Calculated properties

crystal, functional, mean Bader charge on lanthanum atoms [e], mean Bader charge on tantalum atoms [e], mean Bader charge on oxygen atoms [e]
orthorhombic LaTaO4, DFT (r2SCAN), 2.23, 3.02, -1.31